Simulation summary

Calculations on Gd₅Lu₃O₁₂ in I2₁2₁2₁, No. 24 with r²SCAN (remark: without LO-TO splitting) yield a highest-frequency Γ mode without LO–TO splitting of 588 cm^-1.
With PET-OMat-S (machine-learned potential), we obtain for TiCo₄Al₃ in I4/mmm, No. 139 (remark: without LO-TO splitting) a highest-frequency Γ mode without LO–TO splitting of 376 cm^-1.
With r²SCAN, we obtain for Ge4Si3C in Pm (-1.2% biaxial strain in the (100) plane) (remark: without LO-TO splitting) a highest-frequency Γ mode without LO–TO splitting of 600 cm^-1.
With r²SCAN, we obtain for H-type La₂Si₂O₇ in P1̄, No. 2 (remark: without LO-TO splitting) a highest-frequency Γ mode without LO–TO splitting of 1031 cm^-1.
With HSE03, we obtain for ZnTiGa₂ in P4/mmm, No. 123 (remark: without LO-TO splitting) a highest-frequency Γ mode without LO–TO splitting of 271 cm^-1.
With r²SCAN, we obtain for L21 Au₂ZrIn (remark: without LO-TO splitting) a highest-frequency Γ mode without LO–TO splitting of 132 cm^-1.
Calculations on CaScLi₂Ga₂ in P3̄m1, No. 164 ((0001) biaxial strain, ε = +1.5%) with r²SCAN (remark: without LO-TO splitting) yield a highest-frequency Γ mode without LO–TO splitting of 388 cm^-1.
Calculations on CuVF₆ in P1̄, No. 2 with r²SCAN (remark: without LO-TO splitting) yield a highest-frequency Γ mode without LO–TO splitting of 637 cm^-1.
Calculations on Hf₂ZrIr₆Pt₃ in C2/m, No. 12 ((001) biaxial strain, ε = +0.75%) with PET-OMat-S (machine-learned potential) (remark: without LO-TO splitting) yield a highest-frequency Γ mode without LO–TO splitting of 205 cm^-1.
Calculations on Pb₂Zn₂BiSbF₂ in P4mm, No. 99 with HSE (remark: without LO-TO splitting) yield a highest-frequency Γ mode without LO–TO splitting of 211 cm^-1.
With PET-OMAD-S (machine-learned potential), we obtain for AgAu₂AsS₄ in I4̄2m, No. 121 (remark: without LO-TO splitting) a highest-frequency Γ mode without LO–TO splitting of 305 cm^-1.
Calculations on PtCuGaCd in F-43m with MACE-MPA-0 (machine-learned potential) (remark: without LO-TO splitting) yield a highest-frequency Γ mode without LO–TO splitting of 157 cm^-1.
With GGA-PBEsol, we obtain for BaLa₂Ga₃ in P4/mmm, No. 123 (remark: without LO-TO splitting) a highest-frequency Γ mode without LO–TO splitting of 123 cm^-1.
With HSE, we obtain for MgBeHg₂S₄ in I4̄2m, No. 121 (remark: without LO-TO splitting) a highest-frequency Γ mode without LO–TO splitting of 485 cm^-1.
Calculations on Rh₈Au in I4/mmm, No. 139 with SevenNet-l3i5 (machine-learned potential) (remark: without LO-TO splitting) yield a highest-frequency Γ mode without LO–TO splitting of 187 cm^-1.